Calculated properties

Zn4SeTe3 (space group P4/mmm) was studied in DFT (LDA), where its formation energy equals -0.2 eV/atom.

PaO2F (space group P3m1) was studied in DFT-r2SCAN, where its formation energy equals -3.9 eV/atom.

Within optB88-vdW, V2CaO4 (space group Pnma) (remark: doubtful: it includes the strain energy of another functional's geometry) is found to have a formation energy of -2.9 eV/atom.

Nb7Ge (space group I4/mmm) was studied in DFT-r2SCAN, where its formation energy equals -0.1 eV/atom.

CaPd2O2(SeO4) (space group P-1) was studied in DFT-r2SCAN, where its formation energy equals -1.2 eV/atom.

MgAg6F8 (space group R-3) was studied in DFT-r2SCAN, where its formation energy equals -1.7 eV/atom.

Within SevenNet-0 (machine-learned potential), TaHf7 (space group Im-3m) is found to have a formation energy of 0.1 eV/atom.

AcLaBa2O4I2 (space group Amm2) was studied in DFT-HSE06, where its formation energy equals -3.0 eV/atom.

PtSn2HfSe8 (space group P2/m) was studied in r2SCAN+D3(BJ), where its formation energy equals -0.7 eV/atom.

Within DFT (LDA), CdAuKS2 (space group P2/c) is found to have a formation energy of -0.7 eV/atom.

NiGd6Te2 (space group P-62m) was studied in DFT-r2SCAN, where its formation energy equals -0.8 eV/atom.

Within DFT-PBEsol, PdAgC2 (space group P63/mmc) is found to have a formation energy of 1.7 eV/atom.

CaKHF2 (space group P4/mmm) was studied in DFT-r2SCAN, where its formation energy equals -2.6 eV/atom.

AlNbNi2 (space group Fm-3m) was studied in BLYP, where its formation energy equals -0.4 eV/atom.

K10Cd4Si4O17 (space group R3c) was studied in r2SCAN+rVV10, where its formation energy equals -2.2 eV/atom.

Within r2SCAN+rVV10, Tl3InP4O16 (space group P2/m) is found to have a formation energy of -1.9 eV/atom.

orthorhombic-I zirconia (space group Pbca) was studied in DFT-r2SCAN, where its formation energy equals -3.7 eV/atom. As measured, ZrO2 (phase not stated) has a formation enthalpy of -1100.8 kJ/mol (298 K).

PbCa3O5 (space group P-43m) was studied in MACE-MPA-0 (machine-learned potential), where its formation energy equals -2.2 eV/atom.

Within DFT-HSE06, VRuCo2 (space group P4/mmm) is found to have a formation energy of 0.2 eV/atom.

Within DFT (LDA), Fe3Pt2PdNi6 (space group Pmm2) (remark: doubtful: it includes the strain energy of another functional's geometry) is found to have a formation energy of -0.1 eV/atom.

Within DFT-HSE06, ZnPdRhIn (space group F-43m) is found to have a formation energy of -0.7 eV/atom.

Ag2DyTbTe4 (space group Cmm2) was studied in r2SCAN+rVV10, where its formation energy equals -1.1 eV/atom.

FeCuLa2O6 (space group P21/c) was studied in r2SCAN+U, where its formation energy equals -2.6 eV/atom.

HoNaP4O12 (space group P21/c) was studied in DFT-r2SCAN, where its formation energy equals -2.7 eV/atom.